Computed values

Formula, Symmetry, Case, Functional, Remark, Result
AgHg2AlSe4, I-42m, -, CAM-B3LYP, -, theoretical energy gap 3.31 eV
ThCoGa, P-62m, -, r²SCAN, -, superconducting pairing gap 0.12 meV; superconducting London penetration depth 76 nm; ξ 410 nm; phonon-enhanced Sommerfeld coefficient 6.8 mJ/(K² mol of formula units); total density of states at EF (spin up + spin down) 0.65 per eV per atom; intraband plasma frequency Ωp 3.2 eV
LiFeAs2O7, C2, -, HSE, -, theoretical energy gap 4.30 eV
(11-20) BaIr2PdGa4 surface, R-3m, 8.5 Å film, BEEF-vdW, doubtful, density of states within about 0.2 eV of the Fermi energy 0.537 states/eV per atom
Zr3MoRh2, P4/mmm, -, r²SCAN, -, electric field gradient (EFG) Vzz at molybdenum nuclei 8.85 ×10²¹ V/m²; η of the EFG at Mo 0.00; magnitude of CQ(Mo) 4.71 MHz; position of the highest-frequency peak in the molybdenum NQR spectrum 1.41 MHz; electric field gradient (EFG) Vzz at rhodium nuclei -5.97 ×10²¹ V/m²; η of the EFG at Rh 0.00
Li3CoH6, C2/m, -, r²SCAN, -, shear modulus 32 GPa; tensile modulus 80 GPa
Pt8In2As, P4/mmm, -, r²SCAN, without LO-TO splitting, highest Γ-point phonon frequency 226 cm^-1
Zr2AlSi2, C2/c, -, HSE, -, theoretical energy gap 0.00 eV
Pd2Au, Immm, -, r²SCAN, -, theoretical energy gap 0.00 eV
Pnma Sr2Ge(100)/I-42d CuGaS2(103), -, -, r2SCAN+rVV10 with HSE06 band edges, -, valence band step from CuGaS2 to Sr2Ge 0.53 eV; conduction band step from CuGaS2 to Sr2Ge -0.87 eV
NaTl3U2S6, C2/m, -, r2SCAN+rVV10, -, average volume of sodium atoms by Bader partitioning 9.3 Å^3; average volume of thallium atoms by Bader partitioning 29.8 Å^3; average volume of uranium atoms by Bader partitioning 19.9 Å^3; average volume of sulfur atoms by Bader partitioning 29.4 Å^3
Tl2SnSeS, P21/m, -, r2SCAN+rVV10, -, cell volume per atom 30.3 Å³/atom
Ag3InGa2Se6, I-4, -, r2SCAN+rVV10, -, "Pugh ratio (K/G) 4.18; vl 3.63 km/s; speed of sound (transverse waves) 1.55 km/s; Debye sound velocity vD 1.75 km/s; ΘD 177 K; κL,min 0.43 W m⁻¹ K⁻¹"
TiCrAl6, P4/mmm, -, r²SCAN, -, average net Bader charge per Ti atom 0.88 e; average net Bader charge per Cr atom -0.08 e; average net Bader charge per Al atom -0.13 e
chalcopyrite LiAlTe2, -, -, HSE, -, theoretical energy gap 3.08 eV
Ba2SrMg2As4, C2/m, -, PET-OMat-S (machine-learned potential), -, Voigt–Reuss–Hill shear modulus 23.63 GPa; Young's modulus E in the Hill approximation 58.93 GPa; maximum zone-centre phonon frequency ω_max of the modelled cell 259.0 cm^-1; ΔE_mix vs. C2/m Ba3Mg2As4 and C2/m Sr3Mg2As4 -10.66 meV atom⁻¹; Poisson's ratio from the Hill-averaged bulk and shear moduli 0.247; longitudinal wave velocity of the polycrystalline aggregate 3.952 km/s